| Compound | Space group | Theory | Result |
|---|---|---|---|
| LiNO2 | Imm2 | PBEsol | conventional cell volume 80.55 Å³; number of atoms in the cell 8; volume per atom 10.07 Å³ |
| ReSSe | P-6m2 | LDA | conventional cell volume 104.2 Å³; number of formula units Z 2 |
| SnSSe | P2/m | rev-vdW-DF2 | conventional cell volume 296.9 Å³; number of formula units Z 4 |
| Sb5Se8 | F-43m | MACE-MPA-0 (machine-learned potential) | conventional cell volume (Z = 4) 1715 Å³; volume per atom 32.97 Å³ |
| pyrochlore Cd2Ta2O7 | - | r2SCAN | conventional cell volume (88 atoms) 1122 Å³ |
| 3R-MoS2 | R3m | r2SCAN+rVV10 | conventional cell volume (hexagonal axes, Z = 3) 162.0 Å³ |
| rhombohedral BiAlO3 | - | HSE06 | conventional cell volume (hexagonal axes) 333.3 Å³; number of atoms in the cell 30; volume per atom 11.11 Å³ |
| PdAg2 | C2/m | r2SCAN | conventional cell volume (12 atoms) 196.4 Å³; volume per atom 16.37 Å³ |
| BaSnF4 | R-3m | r2SCAN | conventional cell volume (hexagonal axes, 18 atoms) 325.4 Å³; volume per atom 18.08 Å³ |
| CoCu | P-6m2 | PBE | conventional cell volume 23.03 Å³; number of formula units Z 1 |
| SnTiO4 | I4_1md | PET-OMAD-S (machine-learned potential) | conventional cell volume 270.6 Å³; number of formula units Z 4 |
| CaCO3 | P2_1/c | r2SCAN | conventional cell volume (Z = 4) 240.0 Å³; volume per atom 12.00 Å³ |
| ordered Si0.5Ge0.5 | Cm | PBE | conventional cell volume 441.9 Å³; number of atoms in the cell 20; volume per atom 22.09 Å³ |
| MgZnSeS | I41md | PBEsol | conventional cell volume 287.7 Å³; number of atoms in the cell 16 |
| diamond cubic Si | Fd-3m | PBEsol | conventional cell volume (8 atoms) 160.3 Å³ |
| orthorhombic perovskite CaHfO3 | - | HSE06 | conventional cell volume (Z = 4) 254.4 Å³; volume per atom 12.72 Å³ |